formula, space group, theory, result
rhombohedral CrCl3, -, LDA, volume of the conventional unit cell (hexagonal axes) 478.9 Å³; number of formula units Z 6
SnTe2, P63mc, rev-vdW-DF2, volume of the conventional unit cell (Z = 2) 188.5 Å³; volume per atom 31.42 Å³